First-principles data

tetragonal Ga1 Sc1 Y1 (P4/nmm, tetragonal), (1 0 0) slab, 8.5-Å-thick slab by DFT-r2SCAN => E_surf 1.23 J m-2
orthorhombic Bi1 Zr1 (Cmcm, orthorhombic), (0 2 1) slab by DFT (LDA) => E_surf 1.20 J m-2
orthorhombic Au6 Cu5 (Immm, orthorhombic), (0 1 0) slab by DFT-r2SCAN => E_surf 1.10 J m-2
tetragonal Ag1 Cs2 F4 (I4/mmm, tetragonal), (1 0 0) slab, 11.1-Å-thick slab by DFT-PBEsol => E_surf 0.24 J m-2
tetragonal Al10 Fe4 Ni5 (I4/m, tetragonal), (1 3 0) slab, non-spin-polarized by DFT-PBEsol => E_surf 2.26 J m-2
orthorhombic Fe1 K2 Na1 O3 (Cmme, orthorhombic), (0 0 1) slab, top layer half a plane of Na, then K by r2SCAN+U => E_surf 0.77 J m-2
tetragonal Cr1 Pd6 Sc1 (P4/mmm, tetragonal), (1 1 2) slab, top layer Cr1 Pd6 Sc1, then Cr1 Pd6 Sc1 by DFT-r2SCAN => E_surf 1.56 J m-2
triclinic C16 O48 Re1 Ti7 (P1̄, triclinic), (1 0 1̄) slab by DFT-r2SCAN (remark: may be polar) => E_surf 0.65 J m-2
tetragonal Cu1 Fe2 Ni3 (P4/mmm, tetragonal), (1 1 0) slab, 10.5-Å-thick slab by DFT-r2SCAN => E_surf 2.38 J m-2
orthorhombic Ti1 U1 (Pmma, orthorhombic), (0 1 2) slab by DFT-PBEsol => E_surf 2.43 J m-2
YAl2Ge2 (P-3m1), (10-12) surface, ending in Ge over Al by DFT-r2SCAN => E_surf 0.72 J m-2
HgZn3Se4 (Pmn21), (120) surface by r2SCAN+rVV10 => E_surf 0.42 J m-2